When La(CN2)Cl (P21/m) is calculated with r2SCAN+rVV10, the volume of the unit cell is 158.4 Å³ and the number of atoms in the cell is 10.
We ran DFT-PBEsol on InPu2Rh2 (P4/mbm) and found that its volume of the unit cell is 201.6 Å³, its number of formula units Z is 2 and its volume per atom is 20.16 Å³.
We ran DFT (LDA) on GeSe2 (P6222) and found that its volume of the unit cell (Z = 3) is 294.9 Å³.
We ran DFT-r2SCAN on HfSi4TiV2 (Pmmm) and found that its volume of the unit cell is 114.4 Å³ and its number of formula units Z is 1.
When cubic O3SrZr (Pm-3m) is calculated with WC, the volume of the unit cell (5 atoms) is 70.89 Å³ and the volume per atom is 14.18 Å³.
We ran PET-OMat-S (machine-learned potential) on CuGaNi (Amm2) and found that its volume of the unit cell (Z = 4) is 173.4 Å³.
When W2TiC3 (Cm) is calculated with DFT-PBEsol, the volume of the unit cell (12 atoms) is 123.8 Å³ and the volume per atom is 10.32 Å³.
When Sc3Si (P63/mmc) is calculated with DFT-r2SCAN, the volume of the unit cell is 159.1 Å³, the number of formula units Z is 2 and the volume per atom is 19.89 Å³.
When Al5PtTi2 (Cmmm) is calculated with EAM (force field), the volume of the unit cell is 262.5 Å³ and the number of formula units Z is 2.
We ran DFT-r2SCAN on AlGa2P3 (P3m1) and found that its volume of the unit cell (Z = 2) is 244.3 Å³.
When AlP (P63/mmc) is calculated with DFT-PBE, the volume of the unit cell is 79.71 Å³ and the number of atoms in the cell is 4.
We ran DFT-r2SCAN on IrNbSi (Pnma) and found that its volume of the unit cell (Z = 4) is 177.6 Å³.
When C2H10N2OS3W (P21/c) is calculated with HSE06+D3, the volume of the unit cell is 879.8 Å³ and the number of formula units Z is 4.
When ordered In0.25Ga0.75As (R3m) is calculated with DFT-r2SCAN, the volume of the unit cell (hexagonal axes) is 579.8 Å³ and the number of atoms in the cell is 24.
When ordered Al0.625In0.375Sb0.5As0.5 (Cm) is calculated with DFT-PBEsol, the volume of the unit cell is 909.1 Å³ and the number of atoms in the cell is 32.
When Ga2Li (P6222) is calculated with DFT-r2SCAN, the volume of the unit cell is 145.3 Å³, the number of atoms in the cell is 9 and the volume per atom is 16.15 Å³.